Computed values

When Na2PtGe (Cmcm) is calculated with DFT (r2SCAN), the unit cell volume (16 atoms) is 348.2 Å³. We ran DFT (PBE) on lanthanum tantalum boride (LaTa4B4) (Immm) and found that its unit-cell volume is 247.7 Å³, its number of formula units Z is 2 and its volume per atom is 13.76 Å³. When magnesium gallium oxide (Mg2Ga2O5) (P21/m) is calculated with DFT (PBE), the cell volume V (Z = 2) is 221.8 Å³ and the volume per atom is 12.32 Å³. When potassium silicide (K4Si23) (Pm-3n) is calculated with HSEsol, the unit cell volume is 1070 Å³ and the number of atoms in the cell is 54. We ran DFT-LDA on magnesium cadmium zinc sulfide (MgCd2ZnS4) (P-42m) and found that its unit cell volume is 175.4 Å³ and its number of formula units Z is 1. When PdGa (P213) is calculated with DFT (r2SCAN), the unit cell volume (Z = 4) is 118.1 Å³. We ran r2SCAN+D4 on cinnabar-type HgSe (P3221) and found that its volume of the conventional unit cell (6 atoms) is 160.4 Å³. We ran MACE-MPA-0 (machine-learned potential) on SrMg3La2 intermetallic (P4/mmm) and found that its unit-cell volume (Z = 1) is 196.4 Å³ and its volume per atom is 32.74 Å³. We ran PET-OMAD-S (machine-learned potential) on Pb2SnSe3 (Imm2) and found that its cell volume V is 333.6 Å³ and its number of formula units Z is 2. We ran DFT (r2SCAN) on ι-Ce7O12 and found that its unit-cell volume (hexagonal axes, 57 atoms) is 888.6 Å³. We ran hybrid DFT (HSE06) on La2SeS2 (Pnma) and found that its volume of the conventional unit cell is 521.8 Å³ and its number of formula units Z is 4. We ran DFT (r2SCAN) on ZrRuSb (P31m) and found that its unit cell volume (9 atoms) is 172.5 Å³. When titanium tantalum aluminum carbide (TiTa3Al2C2) (P3m1) is calculated with SevenNet-l3i5 (machine-learned potential), the cell volume (Z = 1) is 115.1 Å³. When LiCN (P4/nmm) is calculated with rev-vdW-DF2, the conventional cell volume is 77.82 Å³, the number of atoms in the cell is 6 and the volume per atom is 12.97 Å³. When Sc2C (P-3m1) is calculated with SevenNet-l3i5 (machine-learned potential), the unit-cell volume (Z = 1) is 54.51 Å³ and the volume per atom is 18.17 Å³. When calcium gadolinium antimonide (Ca3GdSb3) (Cc) is calculated with r2SCAN+rVV10, the conventional cell volume is 829.4 Å³ and the number of formula units Z is 4.